With HSE, we obtain for PrTi6As7O24 [P1] (remark: or more, without spin-orbit coupling) an electron mass in HSE06, in the heaviest direction of 50 mₑ.